{"compound": "TiNb2NiCu6", "space_group": "P4mm", "method": "GGA-PBEsol", "unit cell volume [Å³]": 130.3, "number of atoms in the cell": 10, "volume per atom [Å³]": 13.03}
{"compound": "Sr2LaO3F", "space_group": "P4/nmm", "method": "HSE", "cell volume [Å³]": 271.0, "number of atoms in the cell": 14, "volume per atom [Å³]": 19.36}
{"compound": "HgZn4S3Te2", "space_group": "Imm2", "method": "PET-OMat-S+D3(BJ) (machine-learned potential)", "unit cell volume [Å³]": 479.3, "number of formula units Z": 2}
{"compound": "GaAl5As6", "space_group": "Pmm2", "method": "DFT-LDA", "unit cell volume (12 atoms) [Å³]": 268.5, "volume per atom [Å³]": 22.37}
{"compound": "Ca2Cu", "space_group": "Pnma", "method": "PET-OMat-S (machine-learned potential)", "unit cell volume [Å³]": 361.5, "number of atoms in the cell": 12}
{"compound": "RbLiSe", "space_group": "P4/nmm", "method": "GGA-PBEsol", "cell volume V [Å³]": 155.5, "number of formula units Z": 2, "volume per atom [Å³]": 25.92}
{"compound": "NbVCo", "space_group": "Amm2", "method": "r²SCAN", "unit cell volume (Z = 8) [Å³]": 334.3, "volume per atom [Å³]": 13.93}
{"compound": "MgLaPtGe2", "space_group": "I-4m2", "method": "WC", "volume of the unit cell (Z = 2) [Å³]": 199.1}
{"compound": "Li2CaI4", "space_group": "C2/m", "method": "r2SCAN+rVV10", "volume of the unit cell [Å³]": 497.4, "number of formula units Z": 2}
{"compound": "Zr2AlGe", "space_group": "P2_1/m", "method": "r²SCAN", "cell volume (Z = 2) [Å³]": 154.0, "volume per atom [Å³]": 19.25}
{"compound": "CaH4O2Br2", "space_group": "C2/m", "method": "SG4", "unit cell volume [Å³]": 338.8, "number of formula units Z": 2, "volume per atom [Å³]": 18.82}
{"compound": "zinc-blende GaSb", "space_group": "F-43m", "method": "r²SCAN", "volume of the unit cell [Å³]": 230.7, "number of formula units Z": 4, "volume per atom [Å³]": 28.84}
{"compound": "TaIrCu4", "space_group": "F-43m", "method": "DFT-LDA", "conventional cell volume [Å³]": 289.6, "number of formula units Z": 4, "volume per atom [Å³]": 12.07}
{"compound": "Zr6PtZn", "space_group": "Pm-3", "method": "GGA-PBEsol", "volume of the unit cell (8 atoms) [Å³]": 157.3}
{"compound": "CuTaN2", "space_group": "R-3m", "method": "r²SCAN", "volume of the conventional unit cell (hexagonal axes, Z = 3) [Å³]": 128.6, "volume per atom [Å³]": 10.72}
{"compound": "Ca2Ta2O7", "space_group": "C2", "method": "GGA-PBEsol", "conventional cell volume (Z = 28) [Å³]": 3939}
{"compound": "TaNbN2", "space_group": "P-6m2", "method": "PET-OMat-S (machine-learned potential)", "volume of the unit cell [Å³]": 88.21, "number of atoms in the cell": 8}
{"compound": "TaPtAl2", "space_group": "Pmc2_1", "method": "PET-MAD-S 1.6 (machine-learned potential)", "conventional cell volume (Z = 2) [Å³]": 126.1, "volume per atom [Å³]": 15.76}
{"compound": "α-SnO", "method": "DFT-LDA", "unit cell volume (Z = 2) [Å³]": 65.18}
{"compound": "Sb2AlP2As", "space_group": "I4/mmm", "method": "PET-OMAD-S (machine-learned potential)", "unit cell volume (Z = 2) [Å³]": 244.9}
{"compound": "CoB3S3", "space_group": "Cmc2_1", "method": "GGA-PBEsol", "unit-cell volume [Å³]": 306.6, "number of atoms in the cell": 28}
{"compound": "Sr2Ag2NiO2Se2", "space_group": "I4/mmm", "method": "PET-OMat-S (machine-learned potential)", "conventional cell volume (Z = 2) [Å³]": 334.5}
{"compound": "SrCuF4", "space_group": "I4_1/a", "method": "r2SCAN+U", "volume of the conventional unit cell (Z = 4) [Å³]": 345.6}
{"compound": "Mg2Hg3SeTe4", "space_group": "R3m", "method": "vdW-DF-cx", "conventional cell volume (hexagonal axes) [Å³]": 980.3, "number of atoms in the cell": 30}